Calculated properties

formula	symmetry	method	remark	result
tetragonal CsNaOsO4	I-4	r2SCAN	-	cell volume 327.1 Å³; number of atoms in the cell 14
B2 MgPd	-	r2SCAN	-	cell volume (2 atoms) 31.40 Å³
monoclinic Ce2MgZr5N10	Cm	r2SCAN	-	cell volume (36 atoms) 462.2 Å³
trigonal Cd2HgTe3	P3m1	MACE-MPA-0 (machine-learned potential)	-	cell volume 221.4 Å³; number of formula units Z 1
orthorhombic Hf2TiCN2	Imm2	PBE	-	cell volume 136.0 Å³; number of atoms in the cell 12; volume per atom 11.33 Å³
tetragonal MgTlAs	P4/nmm	r2SCAN	-	cell volume 153.2 Å³; number of formula units Z 2; volume per atom 25.53 Å³
tetragonal Nb2MnFeIr2Al2	P-4m2	PBEsol	-	cell volume 111.2 Å³; number of atoms in the cell 8
LaPd2Si2	I4/mmm	r2SCAN	-	cell volume 182.8 Å³; number of atoms in the cell 10
tetragonal RbNaLi2Te2	P4mm	LDA	-	cell volume 166.3 Å³; number of atoms in the cell 6
CuSn4S8	F-43m	r2SCAN	-	cell volume (Z = 4) 1156 Å³
tetragonal TiNbO4	I-4m2	AM05	-	cell volume 148.7 Å³; number of atoms in the cell 12
hexagonal SrCaSi	P-62m	LAK	-	cell volume 273.4 Å³; number of formula units Z 3
AuIn2Bi2	I4mm	LDA	-	cell volume 250.6 Å³; number of formula units Z 2
tetragonal Ba2TiPbO6	P4/mmm	PBEsol	-	cell volume 140.4 Å³; number of atoms in the cell 10; volume per atom 14.04 Å³
monoclinic MnFe3	C2/m	MEAM (force field)	doubtful	cell volume 95.40 Å³; number of atoms in the cell 8
lanthanum orthoferrite (LaFeO3)	-	r²SCAN+U	-	cell volume 244.4 Å³; number of formula units Z 4
Cu5InTe	P4/mmm	OFR2	-	cell volume (7 atoms) 109.1 Å³
rhombohedral HgMg3S3Se	R3m	PBEsol+D3(BJ)	-	cell volume (hexagonal axes, 24 atoms) 561.8 Å³; volume per atom 23.41 Å³
hexagonal caesium hexafluorobromate (CsBrF6)	P6_3mc	PBE	-	cell volume 602.2 Å³; number of formula units Z 2
Cd3Mg3S4Se2	P3m1	PBE	-	cell volume (12 atoms) 309.7 Å³
monoclinic BaCaCo2O8	C2	r2SCAN	-	cell volume 329.0 Å³; number of atoms in the cell 24; volume per atom 13.71 Å³
monoclinic Mg8TiSi3Se16	Pm	r2SCAN	-	cell volume 660.0 Å³; number of atoms in the cell 28; volume per atom 23.57 Å³
trigonal Pt4NiAl5	P3m1	PBE	-	cell volume (10 atoms) 169.8 Å³
PbSi2Se2	P-3m1	r²SCAN+rVV10	-	cell volume (5 atoms) 128.6 Å³